{"formula": "BaRh2Sn2", "sg": "#70", "xc": "r²SCAN", "N(E_F) including spin-orbit coupling [per eV per atom]": 0.67}